formula	space group	theory	result
TlRhUSe3	Cmcm	DFT-HSE06	theoretical E_g 0.00 eV
IrAl6Si2	P-62m	MACE-MPA-0 (machine-learned potential)	ΔE_f -0.25 eV atom⁻¹
Cs2BrClF8	Immm	r²SCAN shifted to the HSE06 gap	direct absorption onset at α = 1 μm⁻¹ 5.98 eV; theoretical absorption onset energy minus bandgap 0.77 eV; direct absorption onset at α = 10 μm⁻¹ 6.46 eV; 589 nm absorption coefficient due to k-conserving transitions 0.00 per μm; ideal solar cell efficiency for a 0.5 μm thick absorber with direct absorption only 0.0 %
CdHgZn2Te4	Amm2	M05-2X	theoretical smallest direct gap 3.722 eV